{"compound": "CsU2S4", "space_group": "P2/m", "method": "r²SCAN+rVV10", "total spin moment [μB/formula unit]": 5.00}
{"compound": "MgFe2P", "space_group": "Pnma", "method": "PBE", "remark": "another spin order may be lower", "magnetic moment [μB/formula unit]": 3.40}
{"compound": "MgTi2Au", "space_group": "P42/mmc", "method": "r²SCAN", "remark": "the magnetic order is undecided", "total spin moment per formula unit [μB]": 0.00}
{"compound": "rhombohedral holmium oxyfluoride", "method": "PBEsol", "remark": "other calculations of this phase find no net moment", "magnetic moment per formula unit [μB]": 4.00}
{"compound": "calcium selenite", "space_group": "P2_1/c", "method": "r²SCAN", "total magnetic moment [μB/formula unit]": 0.00}
{"compound": "Na2TiO3", "space_group": "Imm2", "method": "HSE06", "magnetic moment [μB per formula unit]": 0.00}
{"compound": "Fe6SnGe2Si3", "space_group": "P3m1", "method": "PBE", "remark": "another spin order may be lower", "net moment per formula unit [μB]": 6.41}
{"compound": "BiGaO3", "space_group": "R3c", "method": "r²SCAN", "total magnetic moment [μB per formula unit]": 0.00}